{"formula": "CaNiGeN", "sg": "P4/nmm", "xc": "DFT (r2SCAN)", "reflectivity (450 nm) [%]": 30, "reflectivity (550 nm) [%]": 39, "reflectivity (633 nm) [%]": 33, "reflectivity (650 nm) [%]": 33}
{"formula": "orthorhombic HfTa3C4", "sg": "Pmmm", "xc": "DFT (LDA)", "DOS within ~0.2 eV of EF [states/eV per atom]": 0.314}
{"formula": "tetragonal GaAgGeSe4", "sg": "I-4", "xc": "r2SCAN and r2SCAN+rVV10", "highest linear electro-optical (Pockels) coefficient [pm/V]": 5.94, "largest product of the cubed refractive index and the Pockels coefficient [pm/V]": 116, "maximum electro-optic figure of merit n³r/ε (ε along the field) [pm/V]": 11.8}
{"formula": "tetragonal MnWNb2", "sg": "P4/mmm", "xc": "DFT (r2SCAN)", "average Bader charge of Nb [e]": 0.59, "average Bader charge of W [e]": -0.77, "average Bader charge of Mn [e]": -0.41}
{"formula": "Sc3Cu2Zn7", "sg": "R-3m", "xc": "DFT (r2SCAN)", "CIE L*": 74, "color coordinate a*": 11, "b* value": 8, "C*": 14}
{"formula": "Tl3SeBr", "sg": "C2/m", "xc": "r2SCAN+rVV10", "hole effective mass at 3° from the a* axis [mₑ]": 0.31, "hole effective mass along [010] [mₑ]": 0.32, "valence-band hole effective mass at an angle of 3° to c [mₑ]": 0.64}
{"formula": "trigonal Ag2PF8", "sg": "P-3m1", "xc": "DFT (r2SCAN)", "EFG tensor eigenvalue Vzz for Ag [×10²¹ V/m²]": 0.75, "silver electric field gradient (EFG) asymmetry parameter": 0.03, "EFG tensor eigenvalue Vzz for P [×10²¹ V/m²]": 0.22, "phosphorus electric field gradient (EFG) asymmetry parameter": 0.02}
{"formula": "MoS2(0001) [P63/mmc]/CaTe(100) [Fm-3m] stack", "xc": "r2SCAN+rVV10 with HSE06 band edges", "valence band step from CaTe to MoS2 [eV]": -0.826, "conduction band step from CaTe to MoS2 [eV]": -1.40}
{"formula": "cubic ZnAgPd2", "sg": "Fm-3m", "case": "Fe_Pd defect, 1/16 substitution", "xc": "PBEsol+DMFT", "largest persistent d-electron local moment in the paramagnet [μ_B]": 2.672, "maximum instantaneous local moment of a d shell [μ_B]": 2.774}
{"formula": "La2CoRhO6", "sg": "P21/c", "xc": "r2SCAN+U", "E_above_hull [meV/atom]": 0.0, "ρ_calc [g/cm³]": 7.16}
{"formula": "MnP-type nickel monosilicide", "sg": "Pnma", "xc": "DFT (r2SCAN)", "ratio of the second-largest to the largest principal plasma energy": 0.96, "flat-surface absorptance averaged over the solar spectrum [%]": 47, "light transmittance τv of a layer of thickness 10 nm under daylight illumination [%]": 22, "plasmonic FOM (−Re ε/Im ε) at 250 nm": 0.00, "reflectivity at 250 nm [%]": 48, "reflectivity difference ΔR between polarisations at λ = 250 nm [points]": 5}
{"formula": "trigonal Ga2Ag2LaSr", "sg": "P-3m1", "xc": "r2SCAN+SOC", "V/N [A^3/atom]": 25}